DFT results

- MnFeNi2 (space group P4/mmm, no. 123): WC total spin moment 5.8 μB/formula unit
- VRh2Ga (space group Fm-3m, no. 225): LDA (remark: other calculations of this phase find no net moment) total magnetic moment per formula unit 1.35 μB
- MnNi2Co (space group P3m1, no. 156): PBEsol (remark: another spin order may be lower) magnetic moment 1.79 μB/formula unit
- ZrNbCo4 (space group F-43m, no. 216): r2SCAN total magnetic moment per formula unit 5.3 μB
- Er2Mg3In3 (space group Pmmm, no. 47): r2SCAN+rVV10 (remark: 4f moments left out) total magnetic moment per formula unit 0.00 μ_B
- Rb6OCl4 (space group R-3c, no. 167): r2SCAN total magnetic moment per formula unit 0.00 μ_B
- TiCo7 (space group Fm-3m, no. 225): vdW-DF2 total spin moment per formula unit 7.47 μB
- MnCoSi2 (space group P21): r2SCAN+rVV10 total magnetic moment 2.0 μB/formula unit
- BaAg5S4 (space group P-1): r2SCAN+rVV10 magnetic moment per formula unit 0.74 μB
- BaAuInO4 (space group Pnna): r2SCAN net magnetic moment 0.00 μB/formula unit
- Fe3N (space group P-6m2): PBEsol+SOC (remark: another spin order may be lower) total spin moment per formula unit 2.69 μB
- CuCdZn5O7 (space group R3m, no. 160): PBEsol net moment per formula unit 0.32 μB